Compound; Space group; Method; Field gradient Vzz (As) [×10²¹ V/m²]; Field gradient's asymmetry (As); Quadrupole coupling size (As) [MHz]; Highest NQR line (As) [MHz]
Rb3AsSe4; Pnma, no. 62; r2SCAN+rVV10; 2.07; 0.88; 15.6; 8.74